With r²SCAN with HSE06 band edges, we obtain for a beryllium-for-boron substitution in monoclinic Li3BN2 a no-phonon line energy for electron trapping by the defect in charge state 0 of 3.53 eV, a reorganization energy for electron capture by the q = 0 defect of 0.63 eV, an avg. phonon energy (e⁻ capture at q = 0) of 80 meV, a lower bound to the Huang-Rhys S factor for electron capture at a centre in charge state 0 of 7.9, a classical activation energy for non-radiative electron capture by a centre of charge 0 of 3.31 eV and a vertical emission energy for radiative electron capture by the 0 state of 2.89 eV.

Calculations on Cl3 Fr2 Tl1 [#167] with r²SCAN+rVV10 yield a Cl quadrupolar coupling magnitude of 6.25 MHz and a highest zero-field quadrupole resonance frequency of the Cl nuclei of 3.18 MHz.

With r²SCANh, we obtain for O8 Pb2 Ti3 [#11] a high-frequency dielectric constant of 4.88, a min. optical phonon freq. (Γ point) of 21 cm^-1 and an ω_max(Γ) with LO–TO splitting of 976 cm^-1.

With r²SCAN+rVV10, we obtain for TiS3 monolayer/Bi(0001) an ideal work of separation (unrelaxed) of 0.334 J/m2, an interfacial spacing of 3.19 angstrom, a work function Φ of the contact of 4.31 eV and a vacuum level (VL) shift due to the added sheet of 0.692 eV.